DFT results

According to r2SCAN, PNF₂ (No. 36) has a powder d_eff of 0.91 pm/V, a maximum SHG coefficient d for parallel pump and harmonic polarizations of 2.15 pm/V and a Miller's rule coefficient Δ of 0.425 pm/V.
According to r2SCAN, cubic Rb₂TiF₆ has a calculated minimum direct band gap of 5.66 eV.
At the r2SCAN level, Ga5Al2P3Sb4 (R3m) (+1.5% biaxial strain in the (0001) plane) shows a lowest zone-center optical phonon frequency (negative if imaginary) of 31.60 cm-1.
According to r²SCAN+rVV10 shifted to the HSE06 gap, C₁₆H₂₀Br₄CdN₆O₈ (No. 2) has a principal refractive index at 589 nm (axis inclined 41° to c) of 1.64, a principal refractive index at 589 nm (axis inclined 60° to c) of 1.79 and an index of refraction at 31° to the b-axis for a wavelength of 589 nm of 1.87.